Calculated properties

r2SCAN run on Cu3Ag2Ga8 in P2/m finished: unit cell volume (Z = 1) = 214.6 Å³, volume per atom = 16.51 Å³
r2SCAN+rVV10 run on NbSeS in Pnnm finished: cell volume = 251.9 Å³, number of formula units Z = 4, volume per atom = 20.99 Å³
HSE06 run on ordered BaSe0.8Te0.2 in I4/m finished: cell volume V (20 atoms) = 757.4 Å³
HSE06+D3 run on Al3InBr12 in C2 finished: unit cell volume (32 atoms) = 939.4 Å³
BLYP run on Heusler MnCo2Si in Fm-3m finished: unit cell volume (16 atoms) = 186.2 Å³
r2SCAN run on TiVGe2Si2 in C2 finished: unit cell volume (Z = 2) = 170.0 Å³, volume per atom = 14.17 Å³
AM05 run on MgZnGa in P63/mmc finished: cell volume = 103.0 Å³, number of formula units Z = 2, volume per atom = 17.17 Å³
r2SCAN run on UO3 in Fm-3m finished: unit cell volume (16 atoms) = 154.4 Å³
r2SCAN+rVV10 run on CsCd2Se3 in C2 finished: cell volume V = 787.7 Å³, number of formula units Z = 4
r2SCAN+U+rVV10 run on Bi2FePdO6 in Pc finished: unit cell volume = 513.6 Å³, number of formula units Z = 4, volume per atom = 12.84 Å³
r2SCAN run on Pm6BiO12 in R-3 finished: cell volume V (hexagonal axes) = 872.1 Å³, number of formula units Z = 3
r2SCAN+rVV10 run on ZrICl in C2/m finished: cell volume (Z = 4) = 323.9 Å³
MACE-MPA-0 (machine-learned potential) run on Sc3ZnS in Cmcm finished: unit-cell volume = 406.9 Å³, number of formula units Z = 4
r2SCAN+U run on Mn(SeO3)2 in P21/c finished: volume of the unit cell = 251.8 Å³, number of formula units Z = 2
r2SCAN run on RhNbO4 in P-421m finished: volume of the unit cell (Z = 2) = 134.0 Å³, volume per atom = 11.17 Å³
r2SCAN run on OsB in I41md finished: unit-cell volume (8 atoms) = 82.96 Å³, volume per atom = 10.37 Å³